With SevenNet-l3i5 (machine-learned potential), we obtain for tetragonal Ti2FeIrCo2Al2 [P-4m2] a volume of the conventional unit cell of 103.4 Å³ and a number of formula units Z of 1. Calculations on monoclinic NaSbF4 (sodium tetrafluoroantimonate) [P2/c] with r2SCAN yield a volume of the conventional unit cell of 211.2 Å³, a number of formula units Z of 2 and a volume per atom of 17.60 Å³. With MACE-MPA-0+D3(BJ) (machine-learned potential), we obtain for monoclinic La3NOS2 [C2/m] a volume of the conventional unit cell (Z = 4) of 627.0 Å³. With r2SCAN, we obtain for trigonal thallium scandium sulfide (TlSc5S6) [P-3m1] a volume of the conventional unit cell (12 atoms) of 238.6 Å³. With r2SCAN, we obtain for tetragonal Ag3SnGe4P6 [I-42m] a volume of the conventional unit cell of 1158 Å³ and a number of atoms in the cell of 56. Calculations on 211 MAX phase Hf2AlC with r2SCAN+rVV10 yield a volume of the conventional unit cell of 131.4 Å³, a number of atoms in the cell of 8 and a volume per atom of 16.43 Å³. With PBEsol, we obtain for Al5C3N [P63/mmc] a volume of the conventional unit cell of 200.2 Å³ and a number of formula units Z of 2. With MACE-MPA-0+D3(BJ) (machine-learned potential), we obtain for orthorhombic ordered Sn0.5Ge0.5O2 [Pmmm] a volume of the conventional unit cell (12 atoms) of 132.7 Å³. Calculations on tetragonal intermetallic BaMg4Sn3 [P4/mmm] with r2SCAN yield a volume of the conventional unit cell of 224.3 Å³ and a number of atoms in the cell of 8. Calculations on monoclinic magnesium aluminum phosphide (Mg3AlP3) [P2/m] with r2SCAN yield a volume of the conventional unit cell of 302.0 Å³, a number of formula units Z of 2 and a volume per atom of 21.57 Å³. With LDA, we obtain for orthorhombic cesium indium selenide (CsInSe) [Cmcm] a volume of the conventional unit cell (Z = 4) of 404.4 Å³. Calculations on tetragonal intermetallic Ta3Ir4Ti [P4/mmm] with MACE-MPA-0 (machine-learned potential) yield a volume of the conventional unit cell of 126.3 Å³ and a number of formula units Z of 1. With r2SCAN+D4, we obtain for ZnSeO3·H2O [Ama2] a volume of the conventional unit cell (32 atoms) of 351.0 Å³. Calculations on trigonal vanadium zirconium titanium nitride (VZrTiN3) [P3m1] with PET-OMat-S (machine-learned potential) yield a volume of the conventional unit cell (Z = 1) of 61.13 Å³. Calculations on tetragonal TaAs (tantalum arsenide) [I41md] with PBEsol yield a volume of the conventional unit cell (8 atoms) of 136.7 Å³. With r2SCAN, we obtain for hexagonal YHS [P-6m2] a volume of the conventional unit cell (Z = 1) of 45.54 Å³.